Formula, Space group, Method, Magnetic moment [μB/formula unit]
Ta2CaN4, Cmcm, r²SCAN, 0.00